Calculated properties

SevenNet-0 (machine-learned potential) predicts that Ga5AlSb6 (space group Pm) has a cell volume V of 361.4 Å³ and a number of atoms in the cell of 12.
r2SCAN+D3(BJ) predicts that Ti2VSe6 (space group C2/m) has a unit cell volume (18 atoms) of 394.0 Å³.
vdW-DF3-opt1 gives Li2GaScO4 (space group P2/m, No. 10) a volume of the unit cell (Z = 1) of 75.54 Å³ and a volume per atom of 9.442 Å³.
PET-OMAD-S (machine-learned potential) gives TaSrSe2 (space group P-6m2, No. 187) a volume of the unit cell of 102.2 Å³ and a number of atoms in the cell of 4.
HSE06 gives Pb2Mg6Se4Te3S (space group Fmm2, No. 42) a unit cell volume of 2004 Å³ and a number of formula units Z of 4.
MACE-MPA-0 (machine-learned potential) gives LaPd5 (space group Cmmm) a unit cell volume of 229.7 Å³ and a number of atoms in the cell of 12.
PET-MAD-S 1.6 (machine-learned potential) predicts that wurtzite silicon carbide has a volume of the unit cell (4 atoms) of 41.49 Å³.
PW91 predicts that L12 Ni3Ge has a unit cell volume (4 atoms) of 45.95 Å³ and a volume per atom of 11.49 Å³.
r2SCAN+rVV10 predicts that LiMg2AlTe4 (space group I-42m, No. 121) has a unit-cell volume of 509.0 Å³, a number of formula units Z of 2 and a volume per atom of 31.81 Å³.
MACE-MPA-0 (machine-learned potential) predicts that Fe9PtNi2 (space group P4/mmm, No. 123) has a cell volume of 146.8 Å³ and a number of atoms in the cell of 12.
LDA gives tin dioxide (space group P63mc, No. 186) a volume of the unit cell (Z = 2) of 74.57 Å³.
PET-OMat-S (machine-learned potential) predicts that WMoC (space group P21212) has a volume of the unit cell of 150.9 Å³ and a number of atoms in the cell of 12.
rev-vdW-DF2 predicts that Tl2CaTe2 (space group R-3m) has a cell volume V (hexagonal axes, Z = 3) of 521.1 Å³ and a volume per atom of 34.74 Å³.
r²SCAN predicts that Nb2Ru3Pt3 (space group Pmmm, No. 47) has a volume of the unit cell of 119.4 Å³, a number of atoms in the cell of 8 and a volume per atom of 14.93 Å³.
LDA gives YTaAs (space group I4/mmm) a unit cell volume (12 atoms) of 233.4 Å³.
PBEsol gives Cd2SeTe (space group R3m, No. 160) a cell volume (hexagonal axes, 12 atoms) of 372.9 Å³.
PET-OMat-S (machine-learned potential) predicts that LaInSe2 (space group Pmn21, No. 31) has a volume of the conventional unit cell of 218.9 Å³ and a number of formula units Z of 2.
r²SCAN gives CaCoH3 (space group Pm-3m) a volume of the unit cell of 43.75 Å³ and a number of atoms in the cell of 5.
PBEsol gives barium hydride chloride (space group P63/mmc, No. 194) a volume of the unit cell (Z = 2) of 133.1 Å³.
r2SCAN+rVV10 gives Ba3Bi2NbO9 (space group C2/m, No. 12) a volume of the conventional unit cell of 955.2 Å³ and a number of atoms in the cell of 60.
r²SCAN gives Ti3ON (space group Imm2) a unit cell volume of 112.0 Å³ and a number of formula units Z of 2.
PET-MAD-S 1.6 (machine-learned potential) predicts that V2Rh3 (space group Immm) has a unit cell volume (10 atoms) of 136.6 Å³.
PBE predicts that NiS (space group P42/mmc) has a volume of the conventional unit cell (4 atoms) of 64.02 Å³.
SevenNet-0+D3(BJ) (machine-learned potential) gives Sc4AlN5 (space group C2/m) a volume of the conventional unit cell of 212.3 Å³ and a number of formula units Z of 2.